First-principles data

When SrTe(100) (Fm-3m)/CaO(100) (Fm-3m) is calculated with r2SCAN+rVV10, the ideal work of separation is 0.576 J/m², the d_min (film–substrate) is 2.68 angstrom and the interface dipole is 1.17 eV.
When TaNi4Ir [F-43m, no. 216] is calculated with r2SCAN meta-GGA, the reflectance at 450 nm is 57 %, the reflectance at 550 nm is 59 %, the reflectance at 633 nm is 62 % and the reflectance at 650 nm is 62 %.
We ran r2SCAN+rVV10 on C7H6N2O3S2 [C2/c, no. 15] and found that its C 2p orbital occupancy per atom is 2.7, its normalized first moment of the occupied C 2p projected density of states about the VBM is -5.22 eV, its H 1s orbital occupancy per atom is 0.6, its normalized first moment of the occupied H 1s projected density of states about the VBM is -7.07 eV, its O 2p orbital occupancy per atom is 4.9 and its normalized first moment of the occupied O 2p projected density of states about the VBM is -3.17 eV.
We ran r2SCAN meta-GGA on LiSrCuF6 [P312, no. 149] and found that its Cu 3d orbital occupancy per atom is 8.7, its normalized first moment of the occupied Cu 3d projected density of states about the VBM is -3.09 eV, its F 2p orbital occupancy per atom is 5.7 and its normalized first moment of the occupied F 2p projected density of states about the VBM is -1.81 eV.